Calculated properties

Calculations on MnB3 (C2/m) (nonmagnetic calculation) with DFT-r2SCAN yield a mass density of 4.92 g/cm³, a cohesive energy of 5.69 eV atom⁻¹ and an electronic density of states at the Fermi level N(EF) of 0.184 per eV per atom.
Calculations on RbPd2As2 (Pnma) with r2SCAN+rVV10 yield a mass density of 6.12 g/cm³, an energy above the lowest-energy combination of other phases of 12 meV atom⁻¹, a cohesive energy of 3.67 eV atom⁻¹ and an electronic density of states at the Fermi level N(EF) of 0.31 per eV per atom.
Calculations on CsBCl4 (P42/nmc) with r2SCAN+rVV10 yield a mass density of 2.70 g/cm³, an energy above the lowest-energy combination of other phases of 7 meV atom⁻¹ and a cohesive energy of 3.70 eV atom⁻¹.
Calculations on Ba2La2Cu2Ti2O11 (P4/mmm) with DFT-r2SCAN yield a mass density of 6.44 g/cm³, an energy above the lowest-energy combination of other phases of -19 meV atom⁻¹ and a cohesive energy of 6.13 eV atom⁻¹.
Calculations on UReB3 (P6_3/mmc) with DFT-PBE yield a mass density of 13.33 g/cm³, an energy above the lowest-energy combination of other phases of -53 meV atom⁻¹, a cohesive energy of 7.13 eV atom⁻¹ and an electronic density of states at the Fermi level N(EF) of 0.64 per eV per atom.
With DFT-PBEsol, we obtain for ordered K0.5Na0.5Cl (P4/mmm) a mass density of 2.073 g/cm³, an average distance from each atom to its closest neighbor of 2.985 angstrom, a Na–neighbour distance averaged over the 6 closest atoms of 2.986 angstrom and a K–neighbour distance averaged over the 6 closest atoms of 2.986 angstrom. Experimentally, K0.5Na0.5Cl (alloy, Fm-3m) has a density of 2.0538 g/cm³ (X-ray density from lattice constant).
With r2SCAN+rVV10, we obtain for Gd2O2Te (I4/mmm) a mass density of 8.07 g/cm³, an energy above the lowest-energy combination of other phases of -161 meV atom⁻¹ and a cohesive energy of 6.60 eV atom⁻¹.
With r2SCAN+rVV10, we obtain for Ti2O3 (C2/m) a mass density of 4.55 g/cm³, an energy above the lowest-energy combination of other phases of 47 meV atom⁻¹, a cohesive energy of 6.87 eV atom⁻¹ and an electronic density of states at the Fermi level N(EF) of 0.19 per eV per atom. In the lab, Ti2O3 (R-3c) shows a density of 4.53 g/cm³ (298 K) and a cohesive energy of 6.7 eV per atom (heat of atomization of crystalline solid).
Calculations on Sn3As2 (P-3m1) with DFT-r2SCAN yield a mass density of 5.41 g/cm³, an energy above the lowest-energy combination of other phases of 80 meV atom⁻¹, a cohesive energy of 3.09 eV atom⁻¹ and an electronic density of states at the Fermi level N(EF) of 0.106 per eV per atom.
Calculations on Cu2SnBr2F4 (I4/mmm) with r2SCAN+rVV10 yield a mass density of 5.08 g/cm³ and a cohesive energy of 3.61 eV atom⁻¹.
Calculations on M'-YTaO4 (P2/c) (nonmagnetic calculation) with DFT-r2SCAN yield a mass density of 7.53 g/cm³ and a cohesive energy of 7.47 eV atom⁻¹. As measured, YTaO4 (M' monoclinic, P2/c) has a density of 7.55 g/cm³ (lightly doped phosphor).
With DFT-r2SCAN, we obtain for Rh6Sn5B2 (P-62m) a mass density of 9.71 g/cm³, an energy above the lowest-energy combination of other phases of -13 meV atom⁻¹, a cohesive energy of 5.19 eV atom⁻¹ and an electronic density of states at the Fermi level N(EF) of 0.25 per eV per atom.
With r2SCAN+U+rVV10, we obtain for FeRuCl6 (P312) a mass density of 3.39 g/cm³ and an energy above the lowest-energy combination of other phases of 2 meV atom⁻¹.
With DFT-PBE, we obtain for CsCu4S3 (P4/mmm) a mass density of 5.18 g/cm³, an energy above the lowest-energy combination of other phases of 54 meV atom⁻¹, a cohesive energy of 3.41 eV atom⁻¹ and an electronic density of states at the Fermi level N(EF) of 0.53 per eV per atom.
Calculations on CdP2 (Pna21) with DFT-r2SCAN yield a mass density of 4.12 g/cm³, an energy above the lowest-energy combination of other phases of -45 meV atom⁻¹ and a cohesive energy of 2.82 eV atom⁻¹. Experimentally, CdP2 (Pna21) has a density of 4.19 g/cm³ (α, single crystal, directly measured density).
Calculations on BiGaWO6 (P312) with DFT-r2SCAN yield a mass density of 8.13 g/cm³, an energy above the lowest-energy combination of other phases of 58 meV atom⁻¹ and a cohesive energy of 5.31 eV atom⁻¹.
Calculations on beta-ZrNI with r2SCAN+D4 yield a mass density of 6.03 g/cm³ and an energy above the lowest-energy combination of other phases of 25 meV atom⁻¹. Experimentally, ZrNI (FeOCl type, Pmmn) has a density of 5.31 g/cm³ (X-ray density, X-ray powder diffraction).
With DFT-PBE, we obtain for Fe3ScO6 (R3) a mass density of 4.84 g/cm³, an energy above the lowest-energy combination of other phases of 52 meV atom⁻¹ and a cohesive energy of 5.55 eV atom⁻¹.
Calculations on antifluorite K2ReBr6 (Fm-3m) with DFT-r2SCAN yield a mass density of 4.33 g/cm³, an energy above the lowest-energy combination of other phases of -75 meV atom⁻¹ and a cohesive energy of 3.11 eV atom⁻¹. Experimentally, it has a density of 4.4 g/cm³ (J1_1 type, X-ray density).
With DFT-PBE, we obtain for ScOsB2 (Pnma) a mass density of 9.38 g/cm³, an energy above the lowest-energy combination of other phases of -45 meV atom⁻¹, a cohesive energy of 6.94 eV atom⁻¹ and an electronic density of states at the Fermi level N(EF) of 0.36 per eV per atom.
With DFT-PBE, we obtain for YZrGe2 (Amm2) a mass density of 6.50 g/cm³, an energy above the lowest-energy combination of other phases of 44 meV atom⁻¹, a cohesive energy of 5.28 eV atom⁻¹ and an electronic density of states at the Fermi level N(EF) of 0.40 per eV per atom.
Calculations on SrMgIn2O5 (Cmcm) with DFT-r2SCAN yield a mass density of 6.16 g/cm³, an energy above the lowest-energy combination of other phases of 56 meV atom⁻¹ and a cohesive energy of 4.85 eV atom⁻¹.
With DFT-PBEsol, we obtain for ordered K0.5Na1.5O (Pn-3m) a mass density of 2.382 g/cm³, an average distance from each atom to its closest neighbor of 2.512 angstrom, a unit cell dimension a of 5.801 angstrom, a Na–neighbour distance averaged over the 4 closest atoms of 2.512 angstrom and a K–neighbour distance averaged over the 4 closest atoms of 2.512 angstrom.
Calculations on Rb3Lu2Cl9 (P-3m1) with r2SCAN+rVV10 yield a mass density of 3.78 g/cm³, an energy above the lowest-energy combination of other phases of 18 meV atom⁻¹ and a cohesive energy of 4.21 eV atom⁻¹.
With DFT-PBE, we obtain for KCo2S2 (I4/mmm) a mass density of 4.13 g/cm³, an energy above the lowest-energy combination of other phases of 4 meV atom⁻¹, a cohesive energy of 4.03 eV atom⁻¹ and an electronic density of states at the Fermi level N(EF) of 0.79 per eV per atom.
With r2SCAN+U, we obtain for CuCoF6 (C2) a mass density of 4.54 g/cm³ and an energy above the lowest-energy combination of other phases of 20 meV atom⁻¹.
Calculations on ZrCr2H2 (I-4) (nonmagnetic calculation) with DFT-PBE yield a mass density of 6.47 g/cm³, a cohesive energy of 3.90 eV atom⁻¹ and an electronic density of states at the Fermi level N(EF) of 1.00 per eV per atom.
With DFT-r2SCAN, we obtain for Ni3RhO6 (R3) a mass density of 6.62 g/cm³, an energy above the lowest-energy combination of other phases of 25 meV atom⁻¹, a cohesive energy of 4.69 eV atom⁻¹ and an electronic density of states at the Fermi level N(EF) of 0.28 per eV per atom.
With DFT-r2SCAN, we obtain for CoSbTe (P2_13) a mass density of 8.39 g/cm³, an energy above the lowest-energy combination of other phases of 43 meV atom⁻¹ and a cohesive energy of 3.32 eV atom⁻¹. Experimentally, CoSbTe (marcasite type, Pnnm) has a density of 8.11 g/cm³ (298 K, X-ray density).
Calculations on Hf3Fe4Ge4 (Immm) with DFT-r2SCAN yield a mass density of 10.28 g/cm³, a cohesive energy of 5.25 eV atom⁻¹ and an electronic density of states at the Fermi level N(EF) of 0.41 per eV per atom.
Calculations on CaTiB4 (P6/mmm) with DFT-PBE yield a mass density of 3.56 g/cm³, an energy above the lowest-energy combination of other phases of 99 meV atom⁻¹, a cohesive energy of 5.96 eV atom⁻¹ and an electronic density of states at the Fermi level N(EF) of 0.35 per eV per atom.
With DFT-PBE, we obtain for BaTi6S8 (R-3) a mass density of 3.66 g/cm³, an energy above the lowest-energy combination of other phases of 126 meV atom⁻¹, a cohesive energy of 5.32 eV atom⁻¹ and an electronic density of states at the Fermi level N(EF) of 0.78 per eV per atom.